Calculated properties

Crystal, Space group, Functional, Isochoric heat capacity (50 K) [J/(mol K)], Isochoric heat capacity (100 K) [J/(mol K)], Isochoric heat capacity (200 K) [J/(mol K)], Isochoric heat capacity (298 K) [J/(mol K)], Isochoric heat capacity (600 K) [J/(mol K)], Isochoric heat capacity (1000 K) [J/(mol K)], experiment
FeTiTaO6 (iron titanium tantalum oxide), P42nm, r²SCAN+U, 20.7, 62.1, 131.4, 169.2, 207.0, 217.8, -
Mg2Ta2O7 (magnesium tantalum oxide), P-1, r²SCAN, 32, 81, 158, 202, 251, 265, -
stibivanite (VSb2O5), C2/c, r²SCAN+U, 34.4, 72.8, 124.0, 152.8, 184.0, 193.6, -
RbSb2F7, P21/c, r²SCAN+rVV10, 71, 133, 194, 219, 241, 246, -
NaHF2, Pnnm, r²SCAN, 15.6, 39.2, 59.2, 67.6, 83.6, 92.4, NaHF2 (R-3m): heat capacity = 75 J/(mol K) (298 K)
NaAg(NO2)2, Fdd2, r²SCAN, 53.6, 99.2, 133.6, 148.0, 174.4, 188.0, -
Y4C7, P21/c, r²SCAN, 31, 88, 162, 197, 241, 260, -
Rb4CdCl6 (rubidium cadmium chloride), R-3c, r²SCAN+rVV10, 133, 217, 257, 266, 273, 274, -
NiPtF6, R-3, r²SCAN+U, 28.0, 73.6, 132.8, 160.8, 188.0, 195.2, -
Y6Pt13Ga4 intermetallic, Im-3m, r²SCAN, 246, 435, 531, 554, 568, 573, -
BeCdGe2P4, I-4, r²SCAN, 36.0, 80.8, 142.4, 168.8, 191.2, 196.0, -
tin niobate (SnNb2O6), C2/c, r²SCAN, 28.8, 75.6, 141.3, 174.6, 208.8, 218.7, -
Cu2MgSnTe4 (copper magnesium tin telluride), I-42m, r²SCAN+rVV10, 86.4, 146.4, 182.4, 191.2, 197.6, 199.2, -
GaAlF6 (gallium aluminum fluoride), R-3, r²SCAN, 16.0, 59.2, 122.4, 154.4, 185.6, 194.4, -
AgBi2O3F, P21/m, r²SCAN+rVV10, 51.8, 92.4, 135.1, 153.3, 168.7, 172.2, -
Co2B, I4/mcm, r²SCAN, 5.4, 24.0, 49.5, 60.9, 70.8, 73.2, heat capacity = 58.98 J/(mol K) (298 K)